Simulation summary

- NiSi₃P₄ in #121: r²SCAN total spin moment per formula unit 0.00 μB
- K₂ZnP₂O₇ in #136: r²SCAN+rVV10 total magnetic moment 0.00 μB/formula unit